## MnZn<sub>4</sub>Se<sub>4</sub>S [#44]
DFT-r2SCAN results
mean on-site interatomic force constant (IFC) for Zn: 100 N/m
mean on-site interatomic force constant (IFC) for Mn: 108 N/m
mean on-site interatomic force constant (IFC) for Se: 138 N/m
mean on-site interatomic force constant (IFC) for S: 134 N/m

## MgZnTe2 [Cm]
r2SCAN+rVV10 results
mean on-site interatomic force constant (IFC) for Mg: 87 N/m
mean on-site interatomic force constant (IFC) for Zn: 78 N/m
mean on-site interatomic force constant (IFC) for Te: 107 N/m

## Ba<sub>2</sub>CsBr<sub>5</sub> [#14]
r2SCAN+rVV10 results
mean on-site interatomic force constant (IFC) for Cs: 28 N/m
mean on-site interatomic force constant (IFC) for Ba: 68 N/m
mean on-site interatomic force constant (IFC) for Br: 40 N/m

## Ba2GeS3F2 [Pnma]
DFT-r2SCAN results
mean on-site interatomic force constant (IFC) for Ba: 95 N/m
mean on-site interatomic force constant (IFC) for Ge: 254 N/m
mean on-site interatomic force constant (IFC) for S: 123 N/m
mean on-site interatomic force constant (IFC) for F: 56 N/m